Computed values

Within r²SCAN, FeCo2Ge2As4 in P21/c is found to have a total magnetic moment of 0.00 μB per formula unit.
Within PBE, Co3Fe4Pt in Cmmm (remark: another spin order may be lower) is found to have a total magnetic moment of 17.06 μB per formula unit.
BrCrF6K3 in Pbam was studied in r2SCAN+U, where its total magnetic moment equals 2.00 μB per formula unit.
Within r2SCAN+U, CrTa2O6 in C2/m is found to have a total magnetic moment of 0.00 μB per formula unit.
Ba2ErNbO6 in Fm-3m was studied in r2SCAN0 (remark: 4f moments left out), where its total magnetic moment equals 0.00 μB per formula unit.
Within HSEsol, tetragonal BFe2 in I4/mcm is found to have a total magnetic moment of 5.07 μB per formula unit.
Within r²SCAN, Sr2NiSi3 in P-62m is found to have a total magnetic moment of 0.00 μB per formula unit.
Ba3RhSe5 in P21 was studied in r²SCAN, where its total magnetic moment equals 0.03 μB per formula unit.